DFT results

Formula; Symmetry; System; Functional; Remark; Result
tetragonal Li₂BaSe₂; I4/mmm; -; MACE-MPA-0 (machine-learned potential); without LO-TO splitting; maximum zone-center phonon frequency (no LO-TO splitting) 385 cm⁻¹
monoclinic Sr₂CrSnO₆; C2/m; -; r2SCAN+SOC; -; spin magnetization μ₀M 0.19 T
tetragonal Ba₂Ca₂SbAsO; I4mm; -; r2SCAN+rVV10 and r2SCAN; signs depend on the cell's orientation; "piezoelectric polarisation per unit strain, e15 0.00 C m⁻²; piezoelectric polarisation per unit strain, e31 -0.17 C m⁻²; piezoelectric polarisation per unit strain, e33 0.33 C m⁻²"
triclinic Rb₂Sb₂Se₃S; P1; substitutional N on the S site (NS), at the chemical potential limit most favorable to the defect; r2SCAN+rVV10 with HSE06 band edges; -; formation energy with the Fermi level at midgap 2.65 eV
monoclinic Ag₂CoF₆; P2₁/c; -; hybrid DFT (HSE06); -; computed Eg^dir 0.83 eV
rhombohedral PaOI₂; R3m; 600 K; r2SCAN+rVV10; -; "median vg of heat-carrying phonons along the direction of lowest κ 1.4 km s⁻¹; median lifetime of phonons carrying heat along the worst-conducting direction 29 ps"
MgSnP2; I-42d; -; r2SCAN+rVV10; -; "shear modulus G 29 GPa; E-modulus 75 GPa"
trigonal LiBiMgF₆; P3̄1c; -; r2SCAN shifted to the HSE06 gap+SOC; -; "n(E ⊥ c) at 589 nm 1.63; index of refraction along c at a wavelength of 589 nm 1.64"
cubic dititanium carbide; Fd3̄m; 300 K; DFT (r2SCAN); -; "percentage ratio of third-order to harmonic forces under classical thermal sampling 12; 100 × τ_4ph⁻¹/τ_total⁻¹ for heat-carrying modes 2; tunnelling contribution as a percentage of thermal conductivity 2"
hexagonal BaZnGa; P6₃/mmc; (112̄0) slab, 6.5 Å thick film; r2SCAN+SOC; -; computed band gap 0.0 eV
orthorhombic Sb₃PoO₉; Cmcm; -; r2SCAN shifted to the HSE06 gap; -; "a-axis refractive index at 589 nm 2.65; RI at 589 nm (along b) 2.60; index of refraction along c at a wavelength of 589 nm 3.02"
orthorhombic InGaSTe; Ima2; -; DFT (r2SCAN); -; E_f -0.3 eV per atom
Ag2InAlSe4; I-4; -; r2SCAN and r2SCAN+rVV10; -; highest polar LO phonon frequency 369 cm⁻¹
monoclinic C₁₄H₁₀Au₂CuN₆; P2₁/c; -; r2SCAN+rVV10; -; "stacking period per layer in the parent crystal 3.59 angstrom; shortest interatomic distance between layers 2.83 angstrom"
Pb4SSe2Te; P-4m2; -; HISS+SOC; -; "computed direct band gap 0.750 eV; direction-averaged hole mass mh (harmonic mean) 0.373 m₀"
orthorhombic B₂P₂N₂Br₄Cl₆; Cmce; -; r2SCAN+rVV10; -; "mean B Bader volume 2.8 Å3; mean P Bader volume 5.2 Å3; mean N Bader volume 14.5 Å3; mean Br Bader volume 38.4 Å3; mean Cl Bader volume 30.9 Å3"
schafarzikite-type MgSb₂O₄; -; -; DFT (r2SCAN); -; "electron Fröhlich parameter αe 2.51; electron polaron binding energy 145 meV; polaron effective mass m*p (electron) 2.4 m₀; Fröhlich coupling constant α for holes 3.11; polaronic binding energy of a hole 182 meV; m_pol (holes) 5.0 m₀"
tetragonal Fe₂B(101)/monoclinic Ba₃P₁₄(010) interface; -; -; r2SCAN+rVV10 with HSE06 band edges; this method failed a lab check: a barrier's change between two metals on one substrate; "n-type Schottky barrier height 0.72 eV; p-type Schottky barrier height 1.71 eV"
CrB-type VB; Cmcm; -; DFT (r2SCAN); metallic, and in good metals electrons carry most of the heat; "κel at 300 K from the Wiedemann–Franz relation 73 W/(m K); ratio of bulk modulus to shear modulus 1.16; speed of sound (longitudinal) 10.4 km s⁻¹; shear wave velocity 6.58 km s⁻¹; Debye velocity 7.23 km s⁻¹; Debye temperature 1037 K; κL,min 3.0 W/(m K)"
rhombohedral RbPd₂O₃; R3̄m; 600 K; DFT (r2SCAN); -; "phonon frequency at 50% of cumulative κ_lat (grain size 100 nm) 132 cm⁻¹; phonon frequency at 90% of cumulative κ_lat (grain size 100 nm) 282 cm⁻¹"
triclinic C₁₂H₈Cl₃NO₂S; P1̄; -; r2SCAN+rVV10; -; electron band mass 5.40 m₀
hexagonal perovskite Ba₅Nb₄O₁₅; -; -; DFT (r2SCAN); -; B0 122 GPa
hexagonal Ca₃CuGa₃Ge₂; P6̄2m; -; DFT (r2SCAN); -; "Vzz at the Ca nucleus -1.16 ×10²¹ V/m²; ηQ(Ca) 0.90; modulus of the calcium nuclear quadrupole coupling e²Qq/h 1.15 MHz; highest ν_NQR(Ca) 0.225 MHz; Vzz at the Cu nucleus 0.46 ×10²¹ V/m²; ηQ(Cu) 0.00"
AgPdSe2; R-3m; -; DFT (r2SCAN); -; "unscreened free-carrier plasma energy ħω_p 5.02 eV; minimum principal-axis bare plasma energy ħω_p,min 4.29 eV; position of the lowest plasmon resonance 16.87 eV; plasmonic figure of merit −ε′/ε″ at 633 nm 1.0; opaque-surface solar absorptance α_sol 29 %; visible light transmission (VLT) through a 10 nm film 34 %"
rhombohedral Zr₄C₂AsO; R3̄m; -; SevenNet-l3i5 (machine-learned potential); -; lowest ω_opt(Γ) (< 0 if imaginary) 61.83 cm⁻¹
non-crystalline Al–O (40 at.% Al and 60 at.% O); -; substitutional Tl on the Al site (TlAl); hybrid DFT (HSE06); "this method failed its lab check; a learned potential made the glass; the carrier often lies away from the defect"; standard deviation of the (+1/0) charge transition level above the VBM across sites 0.31 eV
monoclinic CdPdH₂F₈; C2/m; -; r2SCAN+rVV10; -; E_f -1.8 eV per atom
tetragonal Ba₃SrCl₈; I4/mmm; -; r2SCAN+rVV10; -; "distance between the nearest strontium and chlorine atoms 3.05 angstrom; distance between the nearest barium and chlorine atoms 3.14 angstrom"
triclinic Y₂Mg₂O₅; P1̄; -; DFT (r2SCAN); -; E_f -3.4 eV per atom
P4/nmm BiOF(001) on P63/mmc MoTe2(0001); -; -; r2SCAN+rVV10; -; "interface separation energy 0.338 J/m²; shortest interatomic distance across the interface 3.21 angstrom; interface dipole (ID) 0.0192 eV"
monoclinic NaCu(SO₄)F; C2/c; -; DFT (r2SCAN); -; elastic constant C46 -2.8 GPa
rhombohedral Co₃AlO₆; R3̄; -; DFT (r2SCAN); -; "aa component of the lattice thermal conductivity tensor at 300 K (BTE with r2SCAN force constants) 51.58 W/(m K); b-axis κl at T = 300 K obtained by solving the BTE with the r²SCAN functional 51.58 W/(m K); κL along c at 300 K (r2SCAN-BTE) 49.62 W/(m K); mean free path above which phonons carry half of the heat at 300 K (Boltzmann transport, r²SCAN) 126.7 nm; direction-averaged phonon thermal conductivity of the isotopically pure crystal at 300 K from the Boltzmann transport equation with r2SCAN 50.97 W/(m K); four-phonon scattering fraction for heat-carrying modes at 300 K from the Boltzmann transport equation with r2SCAN 1.3 %"